Ag1 Au1 Se4 (No. 13) / vdW-DF3-opt2 / volume of the conventional unit cell: 275.7 Å³ / number of atoms in the cell: 12
Ge2WO7 (C2) / r2SCAN+rVV10 / volume of the unit cell: 259.4 Å³ / number of formula units Z: 2
Cu3 In1 O6 Sc2 (No. 12) / optPBE-vdW / unit cell volume (24 atoms): 326.0 Å³
Ti2Rh9Zn (P4/mmm) / DFT-r2SCAN / volume of the conventional unit cell: 166.3 Å³ / number of atoms in the cell: 12 / volume per atom: 13.86 Å³